{"compound": "InSn2", "space_group": "C2/m", "method": "r²SCAN", "energy of formation [eV per atom]": 0.2}